First-principles data

Cd₂Mg₂SSe₂Te (space group Amm2) / r²SCAN / average electronic part of the relative permittivity 5.315 / direction-averaged n(0) 2.305
NaH3N3C3O3Cl (space group R3m) / AM05 / average electronic part of the relative permittivity 2.346 / direction-averaged n(0) 1.532 / double refraction (ne − no) -0.242